Calculated properties

r2SCAN meta-GGA run on RbReF6 (space group R-3m) finished: effective mass of holes in the a–b plane = 24 m0, c-axis hole effective mass = 35 m0
r2SCAN+rVV10 run on PtTe2S6 (space group C2/m) finished: hole effective mass along the b axis = 0.80 m0, hole effective mass mh* at 4° from [001] = 0.95 m0, hole effective mass at 4° from the normal to the bc plane = 2.4 m0
r2SCAN meta-GGA run on Y5Nb2O12 (space group C2/m) finished: hole effective mass along the b axis = 1.6 m0, c-axis hole effective mass = 15 m0
r2SCAN+rVV10 run on NbIBrCl2 (space group Immm) finished: a-axis hole mass mh,a = 6.0 m0, c-axis hole effective mass = 49 m0
r2SCAN meta-GGA run on NaLi2AsF6 (space group R3) finished: effective mass of holes in the a–b plane = 13 m0, c-axis hole effective mass = 5.6 m0
r2SCAN meta-GGA run on Ca2VO4Br (space group Pbcm) finished: hole effective mass along the b axis = 0.51 m0, c-axis hole effective mass = 30 m0
r2SCAN meta-GGA run on NaSr3SbO6 (space group R-3c) finished: effective mass of holes in the a–b plane = 3.3 m0, c-axis hole effective mass = 2.5 m0
r2SCAN+rVV10 run on C12H11N3O4 (space group P2_1) finished: hole effective mass along the b axis = 8.7 m0
r2SCAN+rVV10 run on Rb2Cr2GeSe6 (space group C2/m) finished: a-axis hole mass mh,a = 0.55 m0, hole effective mass along the b axis = 0.73 m0, mh* (⊥ ab plane) = 34 m0
r2SCAN+rVV10 run on KSn2Br5 (space group I4/mcm) finished: effective mass of holes in the a–b plane = 2.0 m0, c-axis hole effective mass = 1.5 m0
r2SCAN meta-GGA run on BaCe(AsO4)2 (space group P-3) finished: effective mass of holes in the a–b plane = 4.9 m0, c-axis hole effective mass = 4.4 m0
r2SCAN meta-GGA run on K2HfF6 (space group C2/c) finished: hole effective mass along the b axis = 7.7 m0, a-axis hole mass mh,a = 12 m0
r2SCAN meta-GGA run on Sr2Ag2NpS5 (space group C2/m) finished: hole effective mass along the b axis = 0.66 m0, effective mass of holes at 10° to the ab-plane normal = 3.1 m0
r2SCAN+rVV10 run on Cs4Au2BiP (space group Amm2) finished: hole effective mass along the b axis = 0.80 m0, a-axis hole mass mh,a = 1.6 m0, c-axis hole effective mass = 3.6 m0
r2SCAN+rVV10 run on Cs2LaGdS4 (space group P-3m1) finished: effective mass of holes in the a–b plane = 1.9 m0, c-axis hole effective mass = 14 m0
r2SCAN+U+rVV10 run on HgTiI3 (space group P-6c2) finished: effective mass of holes in the a–b plane = 6.0 m0, c-axis hole effective mass = 0.26 m0
r2SCAN+rVV10 run on K2BiScTe4 (space group P2/m) finished: hole eff. mass (2° from a) = 0.91 m0, hole effective mass along the b axis = 1.1 m0, effective mass of holes at 2° to the ab-plane normal = 5.3 m0
r2SCAN+rVV10 run on KNa2RuCl6 (space group R3) finished: effective mass of holes in the a–b plane = 9.9 m0, c-axis hole effective mass = 7.0 m0
r2SCAN meta-GGA run on Mg3P2 (space group R-3c) finished: effective mass of holes in the a–b plane = 2.3 m0, c-axis hole effective mass = 0.22 m0
r2SCAN+U+rVV10 run on MnNp2Cl8 (space group C2/m) finished: hole effective mass along the b axis = 2.8 m0
r2SCAN+rVV10 run on Cs6HgCl8 (space group R-3) finished: c-axis hole effective mass = 50 m0
r2SCAN meta-GGA run on LiBaYS3 (space group Cmcm) finished: c-axis hole effective mass = 0.81 m0, hole effective mass along the b axis = 1.2 m0, a-axis hole mass mh,a = 1.4 m0
r2SCAN meta-GGA run on CsRbCdH4 (space group Cmcm) finished: c-axis hole effective mass = 1.0 m0, a-axis hole mass mh,a = 1.9 m0, hole effective mass along the b axis = 2.2 m0
r2SCAN+rVV10 run on USeCl (space group P-1) finished: hole effective mass at 14° from [101] = 3.0 m0, hole eff. mass (21° from a) = 7.8 m0, hole effective mass mh* at 6° from the b* axis = 13 m0
r2SCAN meta-GGA run on Na5LiCl6 (space group C2/m) finished: hole effective mass at 13° from [101] = 2.7 m0, hole effective mass at 13° from [10−1] = 3.0 m0, hole effective mass along the b axis = 3.3 m0
r2SCAN meta-GGA run on NaPdF3 (space group P21/m) finished: hole effective mass along the b axis = 1.1 m0, hole eff. mass (2° from a) = 2.2 m0, effective mass of holes at 2° to the ab-plane normal = 36 m0
r2SCAN meta-GGA run on Na2Cr2PuS6 (space group C2/m) finished: hole effective mass along the b axis = 2.7 m0, hole eff. mass (3° from a) = 3.8 m0, effective mass of holes at 3° to the ab-plane normal = 14 m0
r2SCAN+rVV10 run on Cd3AsI3 (space group Pm) finished: hole effective mass along the b axis = 0.17 m0, hole effective mass at 11° from [10−1] = 2.6 m0, hole effective mass at 9° from [101] = 2.7 m0
r2SCAN meta-GGA run on ZnSiP (space group C2/m) finished: hole effective mass along the b axis = 0.17 m0, hole effective mass at 17° from [10−1] = 0.68 m0, hole effective mass at 21° from the normal to the bc plane = 1.6 m0
r2SCAN meta-GGA run on KZnBP2O8 (space group C2/c) finished: c-axis hole effective mass = 4.8 m0, hole effective mass along the b axis = 7.1 m0
r2SCAN+U run on Sr2NpMoO6 (space group P2_1/c) finished: hole eff. mass (12° from a) = 3.1 m0, hole effective mass along the b axis = 4.0 m0, effective mass of holes at 12° to the ab-plane normal = 4.1 m0
r2SCAN meta-GGA run on Zn2P2O7 (space group P-1) finished: hole effective mass at 11° from [101] = 0.91 m0, hole effective mass at 16° from [11−1] = 1.5 m0, hole effective mass at 15° from [1−1−1] = 6.7 m0